Calculated properties

| Crystal | Symmetry | Method | Result |
|---|---|---|---|
| monoclinic PbSn9O20 | P2/c | r2SCAN+rVV10 | unit cell volume 716.4 Å³; number of atoms in the cell 60 |
| C15 UOs2 | - | DFT (PBEsol) | cell volume V 411.7 Å³; number of formula units Z 8 |
| trigonal NbSi7C8 | P3m1 | DFT-LDA | unit-cell volume (Z = 1) 170.3 Å³ |
| trigonal ordered HgS0.5Te0.5 | P3m1 | Stillinger-Weber (force field) | cell volume (4 atoms) 116.0 Å³ |
| rhombohedral ordered SnTe0.5Se0.5 | R3m | r2SCAN+rVV10 | unit cell volume (hexagonal axes, 12 atoms) 354.5 Å³; volume per atom 29.54 Å³ |
| trigonal Zr2N2S | P-3m1 | DFT (PBEsol) | conventional cell volume 71.14 Å³; number of formula units Z 1 |
| tetragonal Cu2CdTiS4 | I-42m | DFT (PBE) | unit cell volume 329.6 Å³; number of atoms in the cell 16; volume per atom 20.60 Å³ |
| monoclinic Cs2LaBiSe4 | P2/m | SevenNet-0 (machine-learned potential) | unit-cell volume 289.6 Å³; number of formula units Z 1 |
| CaCdPb | P-62m | DFT (r2SCAN) | cell volume V (9 atoms) 249.8 Å³; volume per atom 27.75 Å³ |
| rhombohedral BeHgS2 | R3m | r2SCAN+D4 | volume of the conventional unit cell (hexagonal axes, 12 atoms) 232.7 Å³; volume per atom 19.39 Å³ |
| tetragonal Sc4In2O | I4/mmm | DFT (r2SCAN) | unit cell volume 286.4 Å³; number of formula units Z 2 |
| cubic PuO3 | Pm-3m | DFT (r2SCAN) | unit cell volume (Z = 1) 68.48 Å³ |
| CoGa11Se30 | P1 | r2SCAN+rVV10 | unit cell volume (42 atoms) 1047 Å³ |
| eulytine-type Bi4Ge3O12 | - | HSEsol | conventional cell volume (76 atoms) 1145 Å³ |
| trigonal TaSe | P-3m1 | r2SCAN+rVV10 | unit-cell volume 83.72 Å³; number of formula units Z 2 |
| orthorhombic Ba2YGaTe5 | Cmc2_1 | hybrid DFT (HSE06) | unit cell volume (36 atoms) 1299 Å³ |
| tetragonal In2GaAl2N5 | I-4m2 | DFT (r2SCAN) | volume of the unit cell 250.5 Å³; number of atoms in the cell 20; volume per atom 12.52 Å³ |
| Ti6CuTeSe | P-6 | hybrid DFT (HSE06) | volume of the conventional unit cell 148.0 Å³; number of formula units Z 1; volume per atom 16.45 Å³ |
| rhombohedral Mg2SiGeO6 | R3 | rigid-ion Morse (force field) | volume of the unit cell (hexagonal axes) 283.6 Å³; number of atoms in the cell 30 |
| hexagonal LaZn5 | P6/mmm | DFT (PBEsol) | unit-cell volume 104.5 Å³; number of atoms in the cell 6 |
| rhombohedral In5N2AsSb2 | R3m | DFT (PBEsol) | unit cell volume (hexagonal axes) 741.6 Å³; number of formula units Z 3; volume per atom 24.72 Å³ |
| trigonal FrCrMo2O8 | P-3m1 | r2SCAN+U | volume of the unit cell 232.0 Å³; number of formula units Z 1 |
| hexagonal Na2Cd2GeSn | P-6m2 | DFT (r2SCAN) | unit cell volume 141.8 Å³; number of formula units Z 1; volume per atom 23.63 Å³ |
| cubic Nb6AlGa | Pm-3 | PW91 | cell volume V 139.5 Å³; number of formula units Z 1 |
| cubic ZnZrF6 | - | DFT (r2SCAN) | conventional cell volume 522.2 Å³; number of formula units Z 4 |
| δ-TaN | Fm-3m | DFT (PBEsol) | unit cell volume 83.76 Å³; number of atoms in the cell 8; volume per atom 10.47 Å³ |
| orthorhombic NbNi2Cu | Pmmn | PET-OMat-S (machine-learned potential) | unit cell volume (8 atoms) 101.7 Å³; volume per atom 12.72 Å³ |
| orthorhombic PdRhO3 | Cmmm | DFT (r2SCAN) | cell volume 223.8 Å³; number of formula units Z 4; volume per atom 11.19 Å³ |
| Mg2PbSiSb4 | I-4 | HISS | unit cell volume 521.7 Å³; number of atoms in the cell 16 |
| tetragonal CdMg3O4 | P-4m2 | DFT (PBEsol) | volume of the unit cell 103.3 Å³; number of formula units Z 1 |
| monoclinic PdAu | C2/m | EAM (force field) | unit cell volume 126.7 Å³; number of formula units Z 4 |
| rhombohedral Zn3B7O13Cl | R3c | DFT (r2SCAN) | cell volume (hexagonal axes) 1322 Å³; number of formula units Z 6 |